Computed values

formula, symmetry, method, energy at which direct absorption first reaches 1 per micrometre [eV], calculated offset of the absorption onset above the band gap [eV], energy at which direct absorption first reaches 10 per micrometre [eV], direct optical absorption coefficient α at λ = 589 nm [per μm], "ideal solar cell efficiency η (thickness L = 0.5 μm, direct absorption) [%]"
AgPb4O4Cl, P4/n, r²SCAN+rVV10 shifted to the HSE06 gap, 3.45, 0.43, 3.66, 0.00, 1.3
C9H6N2O3, P2_1/c, r²SCAN+rVV10 shifted to the HSE06 gap, 3.10, 0.08, 3.43, 0.00, 3.3
bismuth zirconium fluoride (BiZr3F15), P-1, r²SCAN shifted to the HSE06 gap + spin-orbit coupling, 6.61, 0.05, 6.61, 0.00, 0.0
barium scandium rhodium oxide (Ba3ScRhO6), R-3c, r²SCAN shifted to the HSE06 gap, 4.11, 0.09, 4.31, 0.00, 0.0